Q: What does r2SCAN give for Pd9InSn2 in P4/mmm?
A: The N(E_F) is 0.56 per eV per atom.

Task: estimate the HSE06+TS (on r2SCAN+rVV10's structures) result for Zr(CO3)(OH)2 in P2_1 (scheme: MBD-FI, parts: layers).
Answer: E_exf (HSE06+TS) 102.7 meV Å⁻²

Task: estimate the r2SCAN result for Sc6AsS5 in C2/m.
Answer: ρ_calc 3.85 g/cm^3, energy relative to competing phases 12 meV/atom, cohesive energy (E_coh) 5.51 eV per atom and DOS at E_F 0.50 per eV per atom

Task: estimate the r2SCAN result for Ni3Sb2Te2 in Cm.
Answer: second-order elastic constant C46 1.1 GPa

Task: estimate the r2SCAN result for Ni4Sn3Sb in Pmm2.
Answer: second-order elastic constant C44 85.3 GPa, second-order elastic constant C55 40.3 GPa and second-order elastic constant C66 84.7 GPa

Q: What does r2SCAN+rVV10 give for hexagonal GeSb4Te7 in P-3m1?
A: The pressure derivative of the band gap is -155 meV/GPa, the calculated hydrostatic deformation potential of the gap (dE_g/dlnV) is 4.71 eV, the calculated direct band gap deformation potential ∂E_g,dir/∂ln V is 7.01 eV and the inverse volume compressibility is 30.4 GPa.

Task: estimate the r2SCAN result for Ba2Pt4In3Bi in P-4m2.
Answer: resistivity–mean free path product along the worst axis 77.9 ×10⁻¹⁶ Ω m²

Task: estimate the HSE06 result for C on As's site in GaAl3As4 in P-43m.
Answer: (0/−) acceptor level above the valence band 0.07 eV and (0/−) acceptor level below the conduction band 1.82 eV

Q: What does r2SCAN give for Ba2Cu3O4F2 in I4/mmm?
A: The energy above the convex hull is 39 meV/atom, the cohesive energy (E_coh) is 4.69 eV per atom and the ρ_calc is 5.84 g/cm^3.

Q: What does r2SCAN give for DyTaO4 in C2/c (remark: 4f levels left out)?
A: The calculated minimum direct band gap is 4.82 eV, the calculated E_gap with SO coupling is 4.62 eV and the calculated SOC-corrected minimum direct gap is 4.78 eV.

Task: estimate the r2SCAN result for SmHP4O12 in P-1.
Answer: splitting of the top two valence bands 0.00 eV

Task: estimate the r2SCAN result for SnGe7 in P-43m.
Answer: zero-point lattice expansion ΔV/V 0.38 % of volume, equilibrium volume at 300 K 24.51 A^3/atom, density ρ at T = 300 K 5.31 g/cm^3, bulk modulus K_0 in the static approximation 65 GPa, volumetric elastic modulus at 0 K 64 GPa and volumetric elastic modulus at 300 K 63 GPa

Q: What does r2SCAN+U give for RbNaNpF6 in P-31c?
A: The per-atom electron population of the occupied F(2p) states is 5.6 and the occupied F 2p band center relative to the valence band maximum is -3.56 eV.

Q: What does r2SCAN+rVV10 give for Cu2WTe4 in P-42m?
A: The gravimetric heat capacity at constant volume (298 K) is 0.204 J g⁻¹ K⁻¹.

Task: estimate the r2SCAN result for MnPtZn4 in Cmmm.
Answer: largest sphere-integrated spin magnetisation 3.93 μ_B

Task: estimate the r2SCAN+U result for MnAlGeO5 in Pnnm.
Answer: minimum Ge–O interatomic distance 1.73 Å, minimum Al–O interatomic distance 1.79 Å and minimum Mn–O interatomic distance 1.90 Å

Task: estimate the r2SCAN result for TiTaN2 in P-6m2.
Answer: ρ_calc 10.35 g/cm^3, cohesive energy (E_coh) 7.04 eV per atom and DOS at E_F 0.242 per eV per atom

Q: What does r2SCAN give for YPd in Cmcm?
A: The minimum optical phonon frequency ω_min at the Γ point (imaginary modes negative) is 91.49 cm^-1.

Q: What does r2SCAN+U shifted to the HSE06 gap give for Li12Mo5O17 in P-1?
A: The n (λ = 589 nm, E at 20° to c) is 2.09, the n (λ = 589 nm, E at 12° to b) is 2.21 and the refractive index at 589 nm nearly parallel to a* is 2.42.

Task: estimate the HSE06+SOC result for n-type carriers in BaNb2O6 in Pmma.
Answer: peak τ-scaled power factor σS²/τ at 300 K 12 ×10¹⁰ W/(m K² s), peak τ-scaled power factor σS²/τ at 600 K 24 ×10¹⁰ W/(m K² s) and peak τ-scaled power factor σS²/τ at 900 K 37 ×10¹⁰ W/(m K² s)

Task: estimate the r2SCAN+rVV10 result for Al2Te3 in Cc.
Answer: second-order elastic constant C46 -6.9 GPa

Q: What does r2SCAN give for Ga in R-3m (under 1 GPa pressure) (remark: doubtful: two programs disagree under PBEsol)?
A: The cell parameter along the c axis is 18.28 Å.

Task: estimate the r2SCAN+rVV10 shifted to the HSE06 gap result for Cs2Ce2ZrSe6 in C2/m.
Answer: RI (λ = 589 nm, ⊥ ab plane) 2.10, n_a(589 nm) 2.26 and RI at 589 nm (along b) 2.27

Q: What does r2SCAN+U give for KVHSe2O7 in P21/m?
A: The G-modulus is 22.5 GPa, the Young modulus is 56.2 GPa, the transverse contraction ratio is 0.25, the ρ_calc is 3.60 g/cm^3, the inverse volume compressibility is 27.8 GPa and the universal anisotropy index (5G_V/G_R + K_V/K_R − 6) is 3.6.